Computed values

Compound & Symmetry & System & Method & Mean atomic volume [Å³ per atom] \\
\hline
NbRhGe & F-43m, No. 216 & ε_[110] = +1.5%, uniaxial & DFT-PBEsol & 17.2 \\